With HSE06 with spin–orbit coupling, we obtain for electron transport in Cd1 Hg1 S2 (Pmn21) a S at carrier concentration 1e+18 cm⁻³ and T = 900 K of -377 uV/K, a S at carrier concentration 1e+19 cm⁻³ and T = 900 K of -192 uV/K and a S at carrier concentration 1e+20 cm⁻³ and T = 900 K of -67 uV/K.